Computed values

With PET-OMat, quasi-harmonic to first order, on a structure that the potential relaxed and DFT didn't, we obtain for Tb2Re2C3 (space group C2/m) a direction-averaged linear CTE at 300 K (MLIP) of 6.3 ppm/°C, a MLIP-predicted mean CLTE, 300 K to 1000 K of 7.2 ppm/°C, a Grüneisen γ (300 K, ML potential) of 1.31 and a MLIP-predicted isochoric thermal pressure coefficient at 300 K of 2.94 MPa/K.

Calculations on LiCoF4 (space group Cmmm) with PET-OMat, quasi-harmonic to first order, on a structure that the potential relaxed and DFT didn't yield a direction-averaged linear CTE at 300 K (MLIP) of 33.1 ppm/°C, a Grüneisen γ (300 K, ML potential) of 1.60, a MLIP-predicted isochoric thermal pressure coefficient at 300 K of 5.01 MPa/K, an a-axis CTE at 300 K (MLIP) of 20.0 ppm/°C, a MLIP-predicted axial thermal expansion coefficient αb at 300 K of 83.0 ppm/°C and a linear thermal expansion coefficient αc at 300 K calculated with a machine learning interatomic potential of -3.7 ppm/°C.